Simulation summary

Calculations on MgBiO3 (R-3) (-1% biaxial strain in the (10-10) plane) with HISS yield a lowest optical-branch frequency at the BZ center (negative for an imaginary mode) of 102.7 cm-1. Calculations on Ga2TeS (R3m) with rev-vdW-DF2 yield a lowest optical-branch frequency at the BZ center (negative for an imaginary mode) of 56.41 cm-1. With PBEsol, we obtain for Ti4V2CN5 (P3m1) a lowest optical-branch frequency at the BZ center (negative for an imaginary mode) of 92.28 cm-1, an ab-plane electron-phonon resistivity at 300 K of 59.81 micro-ohm cm, a phonon-limited resistivity along the c axis at 300 K of 53.20 micro-ohm cm, an electron-phonon coupling parameter of 0.328 and an electron MFP at 300 K of 4.355 nm. Calculations on Ti2CAs (P63/mmc) with SevenNet-0 (machine-learned potential) yield a lowest optical-branch frequency at the BZ center (negative for an imaginary mode) of 101.1 cm-1. Calculations on Bi2SiO5 (Cmc21) (-1% biaxial strain in the (100) plane) with PBEsol yield a lowest optical-branch frequency at the BZ center (negative for an imaginary mode) of 60.46 cm-1, a mean electronic dielectric constant ε∞ of 5.041 and a long-wavelength index of refraction (isotropic average) of 2.245. Calculations on BaLaNO (R3m) (+1.5% biaxial strain in the (10-10) plane, other dimensions held) with PBEsol yield a lowest optical-branch frequency at the BZ center (negative for an imaginary mode) of 46.89 cm-1. Calculations on FrK4Br5 (Immm) with PBEsol yield a lowest optical-branch frequency at the BZ center (negative for an imaginary mode) of 23.38 cm-1, a mean electronic dielectric constant ε∞ of 2.656 and a long-wavelength index of refraction (isotropic average) of 1.630. With r2SCAN, we obtain for Ga2AlAsSb2 (Imm2) a lowest optical-branch frequency at the BZ center (negative for an imaginary mode) of 62.36 cm-1.